* KLiSb2Se4 in Cmcm: r2SCAN+rVV10 mean K Bader volume 21.2 Å³, mean Li Bader volume 3.5 Å³, mean Sb Bader volume 22.6 Å³, mean Se Bader volume 34.8 Å³
* K4PbPu3O12 in R-3: r2SCAN+U mean K Bader volume 18.7 Å³, mean Pb Bader volume 19.8 Å³, mean Pu Bader volume 14.0 Å³, mean O Bader volume 15.3 Å³
* Mn₂Rh₆B (manganese rhodium boride) in Fm3̄m: r2SCAN mean Mn Bader volume 10.6 Å³, mean Rh Bader volume 15.6 Å³, mean B Bader volume 5.3 Å³
* C₂₂H₃₀N₄O₂ in P1̄: r2SCAN+rVV10 mean C Bader volume 9.4 Å³, mean H Bader volume 6.2 Å³, mean O Bader volume 17.3 Å³, mean N Bader volume 12.1 Å³
* PtIr5S8 in F-43m: r2SCAN mean Pt Bader volume 22.2 Å³, mean Ir Bader volume 16.5 Å³, mean S Bader volume 16.9 Å³
* Mg4GaSi3 in Pmm2: r2SCAN mean Mg Bader volume 6.7 Å³, mean Ga Bader volume 30.0 Å³, mean Si Bader volume 31.4 Å³
* AcGeMoO6 in P312: r2SCAN+U mean Ac Bader volume 22.6 Å³, mean Ge Bader volume 6.1 Å³, mean Mo Bader volume 9.5 Å³, mean O Bader volume 14.2 Å³
* Cs₄Ni₃F₁₀ (cesium nickel fluoride) in Cmce: r2SCAN+U mean Cs Bader volume 33.4 Å³, mean Ni Bader volume 8.8 Å³, mean F Bader volume 14.4 Å³
* RbGdAgTe₃ (rubidium gadolinium silver telluride) in Cmcm: r2SCAN+rVV10 mean Rb Bader volume 28.7 Å³, mean Ag Bader volume 22.8 Å³, mean Gd Bader volume 18.4 Å³, mean Te Bader volume 44.4 Å³
* AgNbF6 in R-3: r2SCAN mean Ag Bader volume 20.4 Å³, mean Nb Bader volume 8.5 Å³, mean F Bader volume 16.1 Å³
* Hf4MnRu5 in P4/mmm: r2SCAN mean Hf Bader volume 12.7 Å³, mean Mn Bader volume 11.4 Å³, mean Ru Bader volume 20.2 Å³
* LaRuGeN in P4/nmm: r2SCAN mean La Bader volume 20.8 Å³, mean Ru Bader volume 18.5 Å³, mean Ge Bader volume 13.9 Å³, mean N Bader volume 16.5 Å³
* NiGe₄ (nickel germanide) in I4/mmm: r2SCAN mean Ni Bader volume 12.2 Å³, mean Ge Bader volume 18.3 Å³
* NaGaBr3 in P21/m: r2SCAN+rVV10 mean Na Bader volume 9.5 Å³, mean Ga Bader volume 16.1 Å³, mean Br Bader volume 40.4 Å³
* LaNi₂GeN in Cmcm: r2SCAN mean La Bader volume 18.6 Å³, mean Ni Bader volume 12.8 Å³, mean Ge Bader volume 16.7 Å³, mean N Bader volume 12.1 Å³
* intermetallic CrNi₆In in P4/mmm: r2SCAN mean Cr Bader volume 9.7 Å³, mean Ni Bader volume 11.7 Å³, mean In Bader volume 14.0 Å³